Q: What does DFT-PBEsol give for Lu4 O9 Sr3 (R32)?
A: The volume of the unit cell (hexagonal axes, Z = 3) is 728.6 Å³ and the volume per atom is 15.18 Å³.

Task: estimate the AM05 result for As1 Ga3 N2 (I-4m2).
Answer: cell volume V 174.4 Å³ and number of formula units Z 2

Task: estimate the DFT-r2SCAN result for La1 Pd1 Rh1 Sb1 Sn1 (P4/nmm).
Answer: cell volume (Z = 2) 222.3 Å³

Q: What does DFT-PBEsol give for Al2 S1 Te2 (Imm2)?
A: The unit cell volume (Z = 2) is 283.9 Å³.